Simulation summary

Crystal & Symmetry & Method & Result \\
\hline
TiVO4 & I-4m2 & PBEsol & volume of the unit cell 131.2 Å³; number of formula units Z 2; volume per atom 10.93 Å³ \\
Hf2SeTa2Te & Imma & HSE06+D3(BJ) & unit cell volume 482.4 Å³; number of atoms in the cell 24 \\
Cs2Cu3Se6Zn3 & R32 & r2SCAN+rVV10 & unit-cell volume (hexagonal axes, 42 atoms) 997.9 Å³; volume per atom 23.76 Å³ \\
Zr2NiIr & Pmn21 & r²SCAN & unit cell volume 141.2 Å³; number of formula units Z 2 \\
AlBi2Ga & P63mc & rev-vdW-DF2 & unit cell volume 240.8 Å³; number of formula units Z 2 \\
O8Zn2Zr3 & C2/m & r²SCAN & unit cell volume 332.4 Å³; number of atoms in the cell 26 \\
Lu2STh & R-3m & r²SCAN & cell volume V (hexagonal axes, 12 atoms) 308.2 Å³ \\
SrSe3 & Aea2 & r2SCAN+rVV10 & conventional cell volume (Z = 4) 453.1 Å³; volume per atom 28.32 Å³ \\
NbTe4W & P-6m2 & optB88-vdW & unit cell volume 163.3 Å³; number of formula units Z 1 \\
HgMgS2 & R-3m & LDA & cell volume (hexagonal axes) 263.0 Å³; number of formula units Z 3 \\
C10H16CdN6NiO2 & C2/c & r2SCAN+rVV10 & volume of the unit cell 1477 Å³; number of formula units Z 4 \\
CsGeClI2 & P4/mmm & rev-vdW-DF2 & volume of the unit cell (Z = 1) 193.2 Å³ \\